Calculated properties

Al3Os (P63/mmc, hexagonal) was studied in r²SCAN, where its Fermi velocity (RMS average) equals 7.29 10⁵ m/s, its a-axis plasma frequency equals 5.39 eV, its ħω_p,b equals 5.39 eV and its plasma frequency for light polarized along c equals 2.60 eV.